Ba2SiSe3S (P21/m), electron transport | r²SCAN+SOC | highest power factor over relaxation time (300 K): 7.9 ×10¹⁰ W/(m K² s) | highest power factor over relaxation time (600 K): 21 ×10¹⁰ W/(m K² s) | highest power factor over relaxation time (900 K): 35 ×10¹⁰ W/(m K² s)
C5H5BF3NO (P-1) | r²SCAN+rVV10 | electron effective mass: 4.00 m_e